Simulation summary

Calculations on omega-WB2 with PBEsol+SOC yield an rms Fermi velocity √⟨v_F²⟩ of 0.64 ×10⁶ m/s, a logarithmic average phonon frequency ω_log of 30 meV, an α²F(ω)/ω-weighted RMS phonon energy of 47 meV, a λ⟨ω²⟩ of 800 meV², a λ-weighted median phonon energy of 21 meV and a phonon cutoff energy of 120 meV.